Calculated properties

At the r²SCAN level, PtPb2CaO6 (Cmmm) shows a 6s orbital population per Pb atom (occupied states) of 1.1, an occupied Pb 6s band center relative to the Fermi level of -8.12 eV, a 6p orbital population per Pb atom (occupied states) of 0.9, an occupied Pb 6p band center relative to the Fermi level of -4.85 eV, a 5d orbital population per Pt atom (occupied states) of 8.2 and an occupied Pt 5d band center relative to the Fermi level of -2.26 eV.
At the r2SCAN+rVV10 level, C4H3AgN2O (P2_1/c) shows a 2p orbital population per N atom (occupied states) of 3.5, a band center ε_2p − E_VBM of occupied N states of -4.81 eV, a 1s orbital population per H atom (occupied states) of 0.6 and a band center ε_1s − E_VBM of occupied H states of -6.50 eV.
According to r²SCAN, Ti2IrAu (P4/mmm) has a 3d orbital population per Ti atom (occupied states) of 2.9, an occupied Ti 3d band center relative to the Fermi level of -2.13 eV, a 5d orbital population per Ir atom (occupied states) of 7.9, an occupied Ir 5d band center relative to the Fermi level of -3.56 eV, a 5d orbital population per Au atom (occupied states) of 9.6 and an occupied Au 5d band center relative to the Fermi level of -5.34 eV.
According to r²SCAN, CoNi2Ir (Pmm2) has a 3d orbital population per Co atom (occupied states) of 7.7, an occupied Co 3d band center relative to the Fermi level of -3.09 eV, a 3d orbital population per Ni atom (occupied states) of 8.8, an occupied Ni 3d band center relative to the Fermi level of -2.45 eV, a 5d orbital population per Ir atom (occupied states) of 8.0 and an occupied Ir 5d band center relative to the Fermi level of -3.84 eV.
At the r2SCAN+rVV10 level, Y8AuSb3Te4 (R-3m) shows a 5p orbital population per Sb atom (occupied states) of 3.9, an occupied Sb 5p band center relative to the Fermi level of -2.84 eV, a 5s orbital population per Te atom (occupied states) of 1.6, an occupied Te 5s band center relative to the Fermi level of -12.45 eV, a 5p orbital population per Te atom (occupied states) of 4.6 and an occupied Te 5p band center relative to the Fermi level of -4.08 eV.
According to r²SCAN, HfMn2Pt9 (P4/mmm) has a 5d orbital population per Hf atom (occupied states) of 2.9, an occupied Hf 5d band center relative to the Fermi level of -3.91 eV, a 3d orbital population per Mn atom (occupied states) of 5.5, an occupied Mn 3d band center relative to the Fermi level of -2.89 eV, a 5d orbital population per Pt atom (occupied states) of 9.0 and an occupied Pt 5d band center relative to the Fermi level of -3.51 eV.
According to r2SCAN+rVV10, ordered VTe0.5Se1.5 (Pm) has a 3d orbital population per V atom (occupied states) of 3.8, an occupied V 3d band center relative to the Fermi level of -2.15 eV, a 5s orbital population per Te atom (occupied states) of 1.9, an occupied Te 5s band center relative to the Fermi level of -11.09 eV, a 5p orbital population per Te atom (occupied states) of 4.2 and an occupied Te 5p band center relative to the Fermi level of -2.67 eV.
At the r2SCAN+rVV10 level, La5InTe8 (I-4) shows a 5s orbital population per Te atom (occupied states) of 1.7, a band center ε_5s − E_VBM of occupied Te states of -10.88 eV, a 5p orbital population per Te atom (occupied states) of 4.4 and a band center ε_5p − E_VBM of occupied Te states of -2.51 eV.
According to r²SCAN, Al2MgCa2 (Immm) has a 3p orbital population per Al atom (occupied states) of 3.1 and an occupied Al 3p band center relative to the Fermi level of -1.89 eV.
At the r²SCAN level, IrSi2 (Fm-3m) shows a 5d orbital population per Ir atom (occupied states) of 8.2, an occupied Ir 5d band center relative to the Fermi level of -3.88 eV, a 3p orbital population per Si atom (occupied states) of 2.6 and an occupied Si 3p band center relative to the Fermi level of -4.58 eV.
At the r²SCAN level, RhGaLi4O6 (C2) shows a 4s orbital population per Ga atom (occupied states) of 0.5, an occupied Ga 4s band center relative to the Fermi level of -6.06 eV, a 4p orbital population per Ga atom (occupied states) of 0.7, an occupied Ga 4p band center relative to the Fermi level of -4.60 eV, a 4d orbital population per Rh atom (occupied states) of 6.7 and an occupied Rh 4d band center relative to the Fermi level of -4.26 eV.
At the r2SCAN+rVV10 level, Bi4PtNi (P2/m) shows a 3d orbital population per Ni atom (occupied states) of 8.9, an occupied Ni 3d band center relative to the Fermi level of -1.94 eV, a 5d orbital population per Pt atom (occupied states) of 9.0, an occupied Pt 5d band center relative to the Fermi level of -3.40 eV, a 6s orbital population per Bi atom (occupied states) of 1.9 and an occupied Bi 6s band center relative to the Fermi level of -10.90 eV.